First-principles data

r2SCAN meta-GGA gives monoclinic Ag3GeSe2S2 in No. 5 a S-site Vzz of 12.0 ×10²¹ V/m², an asymmetry parameter of the electric field gradient at S of 0.07, an absolute value of the nuclear quadrupole coupling constant of sulfur of 20.2 MHz and a highest-frequency S NQR line of 10.1 MHz.
HSE06 hybrid DFT predicts that orthorhombic Mn3ZnF8 in No. 21 has a theoretical Eg (direct) of 4.65 eV.